{"formula": "Li2CeAlH8", "sg": "P-1, #2", "xc": "r²SCAN shifted to the HSE06 gap", "refractive index at long wavelengths": 2.05, "electronic permittivity": 4.19, "refractive index at 589 nm": 2.12, "birefringence at long wavelengths": 0.106, "birefringence at 589 nm": 0.118, "onset of direct absorption at 1 per μm [eV]": 2.72}
{"formula": "CsAgCeBr6", "sg": "P-31c, #163", "xc": "r²SCAN+rVV10 shifted to the HSE06 gap", "refractive index at long wavelengths": 1.89, "electronic permittivity": 3.59, "refractive index at 589 nm": 2.81, "birefringence at long wavelengths": 0.099, "birefringence at 589 nm": 0.971, "onset of direct absorption at 1 per μm [eV]": 2.01}
{"formula": "HfS3", "sg": "Cmcm, #63", "xc": "r²SCAN+rVV10 shifted to the HSE06 gap", "refractive index at long wavelengths": 2.67, "electronic permittivity": 7.11, "refractive index at 589 nm": 2.87, "birefringence at long wavelengths": 0.285, "birefringence at 589 nm": 0.336, "onset of direct absorption at 1 per μm [eV]": 2.39}
{"formula": "CsAl(SeO4)2", "sg": "C2/m, #12", "xc": "r²SCAN shifted to the HSE06 gap", "refractive index at long wavelengths": 1.64, "electronic permittivity": 2.70, "refractive index at 589 nm": 1.66, "birefringence at long wavelengths": 0.030, "birefringence at 589 nm": 0.030, "Abbe number": 57}